Within PBEsol+SOC, Fe2Si [P-3m1] (remark: other calculations of this phase find no net moment) is found to have a magnetic moment per formula unit of 1.99 μB.
Within r²SCAN, YBeBO4 [No. 82] is found to have a total magnetic moment of 0.00 μB/formula unit.
tantalum manganese telluride (TaMnTe4) [No. 10] was studied in r²SCAN+SOC, where its magnetic moment equals 4.02 μB/formula unit.
Within r²SCAN, Y4Te4I [I4/m] is found to have a total magnetic moment of 0.00 μB per formula unit.